DFT results

CuAu7Se8O24 (#2) was studied in optB86b-vdW, where its total spin moment equals 0.00 μB/formula unit.
ZrAuIn (F-43m) was studied in r2SCAN meta-GGA, where its magnetic moment per formula unit equals 0.00 μB.
Within r2SCAN meta-GGA, Sc3B4C (C2) is found to have a total magnetic moment of 0.00 μB/formula unit.
V3BaO8 (#11) was studied in r²SCAN+U, where its total spin moment equals 0.00 μB/formula unit.